Calculated properties

Calculations on BaCe2Se3 (P-3m1) with r2SCAN+rVV10 yield a unit cell volume (Z = 1) of 177.7 Å³.

With PET-OMAD-S (machine-learned potential), we obtain for Ba1 Cu1 La1 S2 Te1 (Cmcm) a unit-cell volume of 690.7 Å³ and a number of formula units Z of 4.

Calculations on B2 N3 Sb1 (Cmcm) with rev-vdW-DF2 yield a volume of the conventional unit cell (24 atoms) of 268.7 Å³ and a volume per atom of 11.19 Å³.

Calculations on Cd1 Mg5 O6 (C2/m) with r²SCAN yield a unit cell volume (24 atoms) of 238.8 Å³.

With r²SCAN, we obtain for C1 Ga2 Zr6 (P2<sub>1</sub>/c) a unit cell volume of 356.8 Å³ and a number of formula units Z of 2.

Calculations on CsCuZnF6 (Imma) with PBE yield a cell volume of 571.7 Å³ and a number of formula units Z of 4.

Calculations on Cl6 K2 S1 (Fm-3m) with r²SCAN yield a unit cell volume (Z = 4) of 921.6 Å³.

Calculations on AgNbO3 (Pbcm) with HSE06 yield a unit cell volume of 490.8 Å³, a number of formula units Z of 8 and a volume per atom of 12.27 Å³.

With r²SCAN, we obtain for In2BAl2Sb5 (Imm2) a unit cell volume (Z = 2) of 579.7 Å³ and a volume per atom of 28.99 Å³.

With Stillinger-Weber (force field), we obtain for Hg3 S2 Se2 Zn1 (P3m1) a cell volume V (8 atoms) of 201.1 Å³ and a volume per atom of 25.13 Å³.

With PBE, we obtain for F6 Mg1 Pb2 (P-3m1) a unit cell volume of 141.0 Å³, a number of formula units Z of 1 and a volume per atom of 15.66 Å³.

With HSEsol, we obtain for ordered BSe<sub>0.5</sub>S<sub>0.5</sub> (R3m) a conventional cell volume (hexagonal axes) of 185.8 Å³, a number of atoms in the cell of 12 and a volume per atom of 15.48 Å³.

With r²SCAN, we obtain for Be1 Na6 O4 (P6<sub>3</sub>mc) a unit cell volume (22 atoms) of 255.2 Å³ and a volume per atom of 11.60 Å³.

With PBEsol, we obtain for Ge2 Ta1 Ti1 (Cmmm) a conventional cell volume (Z = 2) of 128.2 Å³.

With PET-OMAD-S (machine-learned potential), we obtain for Ca1 O6 Ta2 (P-31m) a cell volume of 118.5 Å³, a number of formula units Z of 1 and a volume per atom of 13.17 Å³.

Calculations on Hg1 I1 (I4/mmm) with r2SCAN+D3(BJ) yield a volume of the conventional unit cell (8 atoms) of 287.1 Å³.

Calculations on As2 Au3 K1 Na2 (R-3m) with SG4 yield a unit-cell volume (hexagonal axes, 24 atoms) of 562.8 Å³.

With HSE06, we obtain for Au2 S3 Si1 (Cc) a unit-cell volume of 570.3 Å³, a number of atoms in the cell of 24 and a volume per atom of 23.76 Å³.

Calculations on C1 Fe2 Ge2 Y1 Zr1 (Cm) with r²SCAN yield a cell volume V (Z = 2) of 210.9 Å³.

With HSE03, we obtain for Cu1 Ga6 La1 (P4/mmm) a unit cell volume of 151.3 Å³ and a number of atoms in the cell of 8.

With r2SCAN+rVV10, we obtain for Ag1 In5 Te8 (P-42m) a unit cell volume of 488.9 Å³, a number of atoms in the cell of 14 and a volume per atom of 34.92 Å³.

With r²SCAN, we obtain for Ir1 Nb4 Ti5 (P4/mmm) a conventional cell volume (10 atoms) of 168.1 Å³ and a volume per atom of 16.81 Å³.

With rVV10, we obtain for Hf1 Se2 Te2 Zr1 (P2/m) a volume of the unit cell of 173.3 Å³, a number of atoms in the cell of 6 and a volume per atom of 28.88 Å³.

With PBEsol, we obtain for Hf1 Pt1 Si2 (Pmn2<sub>1</sub>) a conventional cell volume of 121.7 Å³ and a number of atoms in the cell of 8.